Simulation summary

With r2SCAN meta-GGA, we obtain for NbCoRuZn in F-43m, No. 216 a bulk modulus B0 of 201 GPa. Calculations on La4As3Se in Cmmm, No. 65 with r2SCAN meta-GGA yield a bulk modulus B0 of 71 GPa.